At the r2SCAN+SOC level, NbSe2Br2 (C2/m, No. 12) (remark: The undoped crystal's own electrons and holes change the coefficient by 10 μV/K or more up to 10¹⁹ per cm³ at 900 K, and the second set's often at heavier doping and lower temperature too. Those values, of which some even have their sign reversed, hang on the gap, and on giving electrons and holes the same relaxation time. r2SCAN usually makes a gap too narrow. HSE06 gives these bands a gap of 1.73 eV) shows an intrinsic carrier concentration at 600 K of 1.9e+16 cm⁻³ and an intrinsic carrier concentration at 900 K of 1e+18 cm⁻³.
According to r2SCAN+U, MgFeAlO4 (P4_122, No. 91) has a linear pressure coefficient of Eg of -3.2 meV/GPa, a theoretical volumetric deformation potential of the energy gap of 0.60 eV, a theoretical logarithmic volume derivative of the minimum direct bandgap of 0.44 eV, a logarithmic derivative of the magnetic moment with respect to volume of 0.02 and a bulk modulus under hydrostatic loading of 187 GPa.
At the r2SCAN meta-GGA level, the (1 0 1) CaCu2Ge2 surface (I4/mmm, No. 139) (top layer Ca, then Cu) shows an E_vac − EF of 2.22 eV.
According to r2SCAN meta-GGA, Hf3Ru2Zn (P4/mmm, No. 123) has an intensity reflection coefficient at 450 nm of 49 %, an intensity reflection coefficient at 550 nm of 53 %, an intensity reflection coefficient at 633 nm of 57 % and an intensity reflection coefficient at 650 nm of 58 %.
At the r2SCAN+U level, Ba2NiTe3O12 (R-3m, No. 166) shows a bulk modulus B of 92 GPa.
According to r2SCAN meta-GGA, LaIrIn4 (Cmcm, No. 63) has a C44 of 28.2 GPa, a C55 of 57.4 GPa and a C66 of 32.9 GPa.
At the r2SCAN meta-GGA level, Ti2Ni2GeSb (I-42d, No. 122) shows a D(EF) of 0.55 per eV per atom.
At the r2SCAN meta-GGA level, NaCaHfNbO6 (F-43m, No. 216) shows a crystal density of 5.539 g/cm³, an avg. NN distance rNN of 2.150 Å, an a-axis length of 8.022 Å and a ⟨d⟩ from the Ca site to its 12 NNs of 2.836 Å.
At the r2SCAN+SOC level, conduction-band electrons in Cd4OS3 (Pmn2_1, No. 31) shows a (PF/τ)_max (300 K) of 1.5 ×10¹⁰ W/(m K² s), a (PF/τ)_max (600 K) of 4.1 ×10¹⁰ W/(m K² s) and a (PF/τ)_max (900 K) of 7.4 ×10¹⁰ W/(m K² s).
At the DFT (PBEsol) level, YAu2GaAl (P4/nmm, No. 129) (+1.6% biaxial strain in the (001) plane, other dimensions held) shows a D(E) averaged from about 0.2 eV below to about 0.2 eV above EF of 0.488 states/eV per atom and a mean in-plane stress σ∥ (positive = tensile) of 3.404 GPa.
At the DFT (PBEsol) level, OsAlO4 (P21/c) (remark: doubtful) shows a formation enthalpy of -1.86 eV atom⁻¹.
At the DFT (PBEsol) level, Ta3NbSe3S3 (Pm, No. 6) shows an aggregate compressional wave velocity VP of 4.386 km s⁻¹, a transverse sound velocity vt of the polycrystalline aggregate of 2.491 km s⁻¹ and a Debye characteristic temperature from elastic data of 312.6 K.
According to r2SCAN meta-GGA, Sc6MgZn5 (Immm) has an EFG Vzz (Mg) of -0.23 ×10²¹ V/m², a ηQ(Mg) of 0.16, a magnitude of e²qQ/h at the Mg site of 1.09 MHz and a frequency of the uppermost Mg NQR line of 0.324 MHz.
At the r2SCAN meta-GGA level, CoB2 (P6_3/mmc, No. 194) (on the lattice of RuB2) shows a lowest optical-branch frequency at the BZ center (negative for an imaginary mode) of 161.6 cm^-1.
According to HSE06 hybrid DFT, Li2HgBr4 (Ama2, No. 40) has a theoretical energy gap of 3.02 eV.
According to SevenNet-0 (machine-learned potential), La2RuCuC (P4/mmm, No. 123) has a lowest optical-branch frequency at the BZ center (negative for an imaginary mode) of -69.40 cm^-1.
According to perturbation theory (r2SCAN), Ga2GeS (I-42d, No. 122) (temperature: 900, bands: hse06, carriers: holes, doping: 19) has an ε∞ (AMSET input) of 11.1.
At the r2SCAN+U level, the (0 0 1) KV3O7 surface (Pmmn, No. 59) (on: cation) shows an E_ads(H2O) on a metal or metalloid ion of -0.60 eV, an E_ads(NH3) on a metal or metalloid ion of -0.50 eV and a cation-site adsorption energy of H2O relative to that of NH3 of -0.10 eV.
According to r2SCAN+rVV10, SiTe (Cmc2_1, No. 36) has a crystal density of 4.51 g/cm³, a signed distance to the hull of all other phases (positive above) of 58 meV per atom and a cohesive energy of the solid of 3.68 eV atom⁻¹.
According to DFT (PBEsol), Pd3MgO6 (Cmmm) has a formation enthalpy of -1.00 eV atom⁻¹.
At the r2SCAN+U level, CoGa(BO3)2 (R-3, No. 148) (at 300 K) shows a frequency at 50% cumulative lattice thermal conductivity of 121 cm^-1 and a frequency at 90% cumulative lattice thermal conductivity of 287 cm^-1.
According to r2SCAN meta-GGA, MgNi4P2 (P42/mnm) has a formation enthalpy of -0.57 eV atom⁻¹.
According to r2SCAN meta-GGA, barylite-1O (BaBe2Si2O7) has a bulk modulus B of 93 GPa.
At the HSE06 hybrid DFT level, La on Zr's site next to Sr on Hf's site in HfZrO4 (Pc) (an ordered alloy) (remark: the host may rearrange around La_Zr–Sr_Hf(+2); the host may rearrange around La_Zr–Sr_Hf(+1)) shows a (1+/2+) defect level above the top of the valence band of 0.46 eV and a (1+/2+) defect level below the bottom of the conduction band of 5.12 eV.